Computed values

orthorhombic Ir2La3Ge3 in Cmcm by DFT (r2SCAN) -> plasma frequency 2.46 eV, RMS Fermi velocity 2.96 ×10⁵ m/s, resistivity–mean free path product (ρλ) 26.7 ×10⁻¹⁶ Ω m², lowest Drude plasma frequency 1.74 eV, largest intraband plasma frequency 3.29 eV, best-axis ρλ 16.3 ×10⁻¹⁶ Ω m²
AuSn2 in Pnnm by rev-vdW-DF2 -> electronic density of states near the Fermi level (within about 0.2 eV) 0.361 states/eV per atom
monoclinic CeTl2CsBr6 in P21/c by r²SCAN+U -> absolute local spin moment on Ce including SOC 1.00 μB, total spin mag. moment incl. SO coupling 0.99 μB per formula unit
calcium stannate (10-14) [R-3] covered by LaCuO3(01-12) [R-3c] by r²SCAN+rVV10 (remark: this method failed a lab check: work of separation) -> work of interfacial separation 1.44 J/m²
YCuO2(11-20) [P63/mmc] covered by indium nitride (11-20) [P63mc], coincidence cell 2 by r²SCAN+rVV10 -> work of interfacial separation 1.55 J/m², minimum atom–atom distance between film and substrate 2.14 angstrom, interfacial dipole energy 1.44 eV
Cu2SiSe2S in Cmc21 by AMSET without the carriers' screening of phonons (r²SCAN's bands fitted to HSE06's, with spin-orbit coupling) -> μe (AMSET, 600 K) 37 cm²/(V s), peak n-type thermoelectric power factor S²σ at 600 K from AMSET 16.7 μW/(cm K²), AMSET-predicted Seebeck coefficient α at 600 K for 10¹⁹ cm⁻³ electron doping -408 μV K⁻¹, peak n-type ZT at 600 K with an assumed lattice thermal conductivity 0.77, AMSET electron mobility along the second-best axis at 600 K 33 cm²/(V s), electron POP scattering rate at 600 K (undoped crystal) 56.7 per ps
tetragonal rubidium copper trichloride (RbCuCl3) in I4/mmm, neutral Rb monovacancy, 40-site supercell by r²SCAN+D4 -> calculated E_gap (HOMO-LUMO) 0.000 eV
BaMg2Bi2(10-11) [P-3m1] covered by rubidium bromide (100) [Fm-3m] by r²SCAN+rVV10 -> work of interfacial separation 0.384 J/m², minimum atom–atom distance between film and substrate 2.84 angstrom, interfacial dipole energy -1.51 eV